DFT results

Crystal & Space group & Method & Result \\
\hline
Ag₃Ti₃Hf₃Hg₂Mg & Cmm2 & DFT-HSE06 & conventional cell volume 462.8 Å³; number of atoms in the cell 24 \\
Al2NP & Amm2 & rVV10 & cell volume V 437.5 Å³; number of formula units Z 6 \\